Simulation summary

At the DFT-r2SCAN level, Zn2Cs2STe2 in C2/m shows a volume of the unit cell of 479.6 Å³ and a number of formula units Z of 2.
According to DFT-PBE, manganese monosilicide in Pm-3m has a volume of the unit cell (2 atoms) of 21.84 Å³.
At the DFT-PBEsol level, aluminum oxide in R-3 shows a volume of the unit cell (hexagonal axes) of 270.0 Å³, a number of formula units Z of 6 and a volume per atom of 9.000 Å³.
According to DFT (LDA), SiP in P-3m1 has a volume of the unit cell of 78.63 Å³ and a number of formula units Z of 2.
At the DFT-PBEsol level, Sn2AgCuPd4 in P4/nmm shows a volume of the unit cell of 251.6 Å³ and a number of formula units Z of 2.
According to PBE+D3(BJ), ordered W0.5Mo0.5SSe in P3m1 has a volume of the unit cell of 110.9 Å³, a number of atoms in the cell of 6 and a volume per atom of 18.49 Å³.
At the DFT-HSE06 level, CoCa3O6 in C2/m shows a volume of the unit cell (Z = 2) of 246.6 Å³.
According to EAM (force field), B82-AlZr2 has a volume of the unit cell of 131.2 Å³, a number of atoms in the cell of 6 and a volume per atom of 21.87 Å³.
According to DFT-PBEsol, GaCu2AuTe4 in Amm2 has a volume of the unit cell (Z = 2) of 426.0 Å³.
According to PET-MAD-S 1.6 (machine-learned potential), NbZrN2 in P3m1 has a volume of the unit cell (12 atoms) of 138.1 Å³ and a volume per atom of 11.51 Å³.
According to DFT-r2SCAN, YHTe in P-6m2 has a volume of the unit cell (3 atoms) of 58.86 Å³.
At the DFT (LDA) level, CdCs2Ge3S8 in P212121 shows a volume of the unit cell (Z = 4) of 1449 Å³.
At the r2SCAN+U level, monoclinic bismuth chromite shows a volume of the unit cell (Z = 8) of 476.4 Å³ and a volume per atom of 11.91 Å³.
At the MS1 level, AlGaCaTe4 in P4/nbm shows a volume of the unit cell (Z = 2) of 448.3 Å³ and a volume per atom of 32.02 Å³.
At the MACE-MPA-0 (machine-learned potential) level, LaAl2P in P6222 shows a volume of the unit cell (Z = 3) of 261.1 Å³ and a volume per atom of 21.76 Å³.
At the rigid-ion Morse (force field) level, barium orthotitanate in I4/mmm shows a volume of the unit cell (Z = 2) of 214.3 Å³.